DFT results

Cl4GaKZn (P2_1/m, monoclinic) by r2SCAN+rVV10 => E_hull 83 meV per atom, cohesive energy per atom 3.05 eV per atom, crystallographic density D_x 2.84 g/cc
IrSb2 (P2_1/c, monoclinic), (100) facet, Sb-terminated, with Ir beneath, from the bulk band edges by HSE => surface ionization potential 4.8 eV
BaPd2Zn2 (Fddd, orthorhombic) by r²SCAN => shear modulus 10.0 GPa, Young's modulus (Y) 28.0 GPa, lateral contraction ratio ν 0.40, crystallographic density D_x 7.13 g/cc, modulus of hydrostatic compression 37.1 GPa
Br4Fr2Zn (P2_1/m, monoclinic) by r2SCAN+rVV10 => principal EFG component V_zz at the Zn site 1.61 ×10²¹ V/m², EFG asymmetry parameter η at the Zn site 0.08, magnitude of the Zn quadrupole coupling constant 4.74 MHz, highest-frequency Zn NQR line 1.42 MHz
Al3Sn(BO3)4 (R32) by r²SCAN => root mean square atomic displacement (Al, ∥ c, 298 K) 0.059 Å, r.m.s. amplitude of thermal vibration of Al transverse to the c-axis at T = 298 K 0.058 Å, root mean square atomic displacement (Sn, ∥ c, 298 K) 0.077 Å, r.m.s. amplitude of thermal vibration of Sn transverse to the c-axis at T = 298 K 0.072 Å, root mean square atomic displacement (B, ∥ c, 298 K) 0.071 Å, r.m.s. amplitude of thermal vibration of B transverse to the c-axis at T = 298 K 0.059 Å
MgP2Zr (R-3m, rhombohedral) by r²SCAN => ⟨q_Bader⟩(Mg) 1.68 e, ⟨q_Bader⟩(Zr) 1.92 e, ⟨q_Bader⟩(P) -1.80 e
H6TiZn (R-3m, rhombohedral) by MS-B86bl => DOS near E_F (about ±0.2 eV) 0.286 states/eV per atom
Cd3S3Te2Zn2 (I-4m2, tetragonal), neutral Cd vacancy (next to 4 S), 30-atom host supercell, chemical potentials taken from the elemental phases by r2SCAN+rVV10 => defect formation energy 3.7 eV
C10H12CuN2O8S2 (P2_1/c, monoclinic) by r2SCAN+rVV10 => E_hull 223 meV per atom, cohesive energy per atom 4.72 eV per atom, crystallographic density D_x 2.03 g/cc
SiO2(100) (P4_12_12)/KNdTe2(10-14) junction by r2SCAN+rVV10 => shortest nearest-neighbor distance across the interface 2.13 Å
YRuSn2 (Cmcm), (001) surface, 7.4 Å film by r²SCAN => E_vac − E_F 4.1 eV
Co2Ni5Pd2 (C2/m) by r²SCAN => average volume per atom 12 A^3/atom
TaWMo4CuIr (Pmm2), +1% biaxial strain in the (010) plane by HISS => average volume per atom 15 A^3/atom
Fe9Sc2Zr (R-3m, rhombohedral) by r2SCAN + spin-orbit coupling => μ_orb of Sc (spins ∥ c) -0.003 μ_B, orbital contribution to the Sc magnetic moment with spins oriented along the a axis -0.003 μ_B
AgGa3 (Pm-3m, cubic) by r²SCAN => Ag 4d orbital occupancy per atom 9.7, mean energy of the filled silver 4d states measured from the Fermi level -5.25 eV, Ga 4s orbital occupancy per atom 1.3, mean energy of the filled gallium 4s states measured from the Fermi level -5.45 eV, Ga 4p orbital occupancy per atom 1.9, mean energy of the filled gallium 4p states measured from the Fermi level -4.26 eV
Ba2CF2N2 (P-3m1, trigonal) by GGA-PBEsol => lowest q = 0 optical phonon frequency ν_opt (minus sign if imaginary) 51.06 cm⁻¹, average ε_∞ 2.837, static refractive index n(0) averaged over directions 1.684, double refraction (n_e − n_o) 0.192